DFT results

CsEuHgSe$_{3}$ (space group Cmcm)
functional: r2SCAN+rVV10
E$_{hull}$: 22 meV per atom
energy of cohesion: 3.31 eV atom⁻¹
total DOS at the Fermi energy: 0.48 per eV per atom
band-structure Sommerfeld coefficient γ$_{band}$: 6.84 mJ/(mol K²)
density ρ: 6.27 g/cm3
energy of formation including the spin-orbit interaction: -1.325 eV atom⁻¹

Zn$_{8}$Zr (space group I4/mmm)
functional: DFT (r2SCAN)
E$_{hull}$: 86 meV per atom
energy of cohesion: 2.05 eV atom⁻¹
total DOS at the Fermi energy: 0.35 per eV per atom
band-structure Sommerfeld coefficient γ$_{band}$: 7.38 mJ/(mol K²)
density ρ: 7.49 g/cm3

Ga$_{13}$Sn$_{3}$ (space group Amm2)
functional: DFT (r2SCAN)
E$_{hull}$: 143 meV per atom
energy of cohesion: 2.77 eV atom⁻¹
total DOS at the Fermi energy: 0.39 per eV per atom
band-structure Sommerfeld coefficient γ$_{band}$: 14.6 mJ/(mol K²)
density ρ: 6.47 g/cm3
energy of formation including the spin-orbit interaction: 0.144 eV atom⁻¹

Ba7Ir12B12 (space group R-3m)
functional: DFT (r2SCAN)
E$_{hull}$: 0.0 meV per atom
energy of cohesion: 6.21 eV atom⁻¹
total DOS at the Fermi energy: 0.24 per eV per atom
band-structure Sommerfeld coefficient γ$_{band}$: 17.7 mJ/(mol K²)
density ρ: 9.91 g/cm3
energy of formation including the spin-orbit interaction: -0.583 eV atom⁻¹

CoGaNiTa (space group F-43m)
functional: DFT (r2SCAN)
E$_{hull}$: 69 meV per atom
energy of cohesion: 5.36 eV atom⁻¹
total DOS at the Fermi energy: 0.44 per eV per atom
band-structure Sommerfeld coefficient γ$_{band}$: 4.16 mJ/(mol K²)
density ρ: 11.72 g/cm3
energy of formation including the spin-orbit interaction: -0.318 eV atom⁻¹

Y2SnSe (space group R-3m)
functional: r2SCAN+rVV10
E$_{hull}$: 35 meV per atom
energy of cohesion: 5.18 eV atom⁻¹
total DOS at the Fermi energy: 0.24 per eV per atom
band-structure Sommerfeld coefficient γ$_{band}$: 2.28 mJ/(mol K²)
density ρ: 5.78 g/cm3
energy of formation including the spin-orbit interaction: -1.473 eV atom⁻¹

Ag$_{2}$CoF$_{5}$ (space group Pbam)
functional: r2SCAN+U+rVV10
E$_{hull}$: 21 meV per atom
total DOS at the Fermi energy: 0.58 per eV per atom
band-structure Sommerfeld coefficient γ$_{band}$: 10.88 mJ/(mol K²)
density ρ: 6.37 g/cm3

In$_{3}$MnNi$_{12}$ (space group P4/mmm)
functional: DFT (r2SCAN)
E$_{hull}$: 61 meV per atom
energy of cohesion: 4.21 eV atom⁻¹
total DOS at the Fermi energy: 0.63 per eV per atom
band-structure Sommerfeld coefficient γ$_{band}$: 23.7 mJ/(mol K²)
density ρ: 9.32 g/cm3

La$_{5}$NiTe$_{2}$ (space group Pbam)
functional: r2SCAN+rVV10
E$_{hull}$: 18 meV per atom
energy of cohesion: 4.87 eV atom⁻¹
total DOS at the Fermi energy: 0.96 per eV per atom
band-structure Sommerfeld coefficient γ$_{band}$: 18.08 mJ/(mol K²)
density ρ: 6.92 g/cm3
energy of formation including the spin-orbit interaction: -0.981 eV atom⁻¹

SrPdPtAl2 (space group P4/nmm)
functional: DFT (r2SCAN)
E$_{hull}$: 0.0 meV per atom
energy of cohesion: 4.70 eV atom⁻¹
total DOS at the Fermi energy: 0.47 per eV per atom
band-structure Sommerfeld coefficient γ$_{band}$: 5.50 mJ/(mol K²)
density ρ: 7.43 g/cm3
energy of formation including the spin-orbit interaction: -0.940 eV atom⁻¹

Zr5Ge2Bi2 (space group Cmce)
functional: DFT (r2SCAN)
E$_{hull}$: 0.0 meV per atom
energy of cohesion: 5.25 eV atom⁻¹
total DOS at the Fermi energy: 0.61 per eV per atom
band-structure Sommerfeld coefficient γ$_{band}$: 13.05 mJ/(mol K²)
density ρ: 8.49 g/cm3
energy of formation including the spin-orbit interaction: -0.702 eV atom⁻¹

V3Ni12Al (space group P-6m2)
functional: DFT (r2SCAN)
E$_{hull}$: 13 meV per atom
energy of cohesion: 4.86 eV atom⁻¹
total DOS at the Fermi energy: 0.52 per eV per atom
band-structure Sommerfeld coefficient γ$_{band}$: 19.7 mJ/(mol K²)
density ρ: 8.43 g/cm3